crystal; space group; system; method; remark; result
In2SiSeS2; #2; -; r2SCAN+rVV10; -; "elastic constant (C45) -0.2 GPa; elastic constant (C46) 2.0 GPa; elastic constant (C56) 0.1 GPa"
Ti2MnNiPt2Al2; #115; -; DFT-r2SCAN; -; "shear modulus 82.4 GPa; Young's modulus 218 GPa; Poisson ratio 0.32; density 9.87 g/cm³; hydrostatic bulk modulus 201 GPa; universal anisotropy index 0.55"
Ag2MgGeS4; #82; -; r2SCAN+rVV10; -; formation energy -0.64 eV per atom
Sr3VBr8; C222; -; r2SCAN+U+rVV10; -; "mean Bader charge (Sr) 1.59 e; mean Bader charge (V) 1.36 e; mean Bader charge (Br) -0.76 e"
Mg4ZnO5; #12; Mg-site vacancy, on the 4i (0.2, 0, 0.8) site; DFT-HSE06; further charges may be stable; "transition level above valence band (+2/-1) 0.51 eV; transition level below conduction band (+2/-1) 4.89 eV; transition level above valence band (-1/-2) 0.96 eV; transition level below conduction band (-1/-2) 4.44 eV"
Na4Pm3TbS8; #166; -; r2SCAN shifted to the HSE06 gap; 4f levels left out; "onset of direct absorption at 1 per μm 3.73 eV; computed onset above band gap 0.64 eV; onset of direct absorption at 10 per μm 3.81 eV; direct absorption at 589 nm 0.00 per μm; efficiency of an ideal solar cell 0.5 μm thick by direct absorption 0.5 %"
Ga2TeS2; #9; Co incorporated on the Ga sublattice, 4a (0, 0.07, 0); r2SCAN+rVV10 with HSE06 band edges; -; "zero phonon line (electron capture at charge 0) 1.78 eV; relaxation energy (electron capture at charge 0) 0.22 eV; mean phonon energy (electron capture at charge 0) 30 meV; lower bound on the Huang Rhys factor (electron capture at charge 0) 7.3; classical barrier to nonradiative capture (electron capture at charge 0) 2.78 eV; emission peak if radiative (electron capture at charge 0) 1.56 eV"
fcc Cu(111) on a rhombohedral BaSnF6(11-20) substrate; -; -; r2SCAN+rVV10; -; "shortest distance across 2.43 Å; interface dipole 0.446 eV"